Calculated properties

With hybrid DFT (HSE06), we obtain for Ac2MgCoO6 [Fm-3m] a calculated smallest valence-to-conduction band separation at the same k-point of 2.84 eV and a calculated band gap including spin-orbit coupling of 2.72 eV.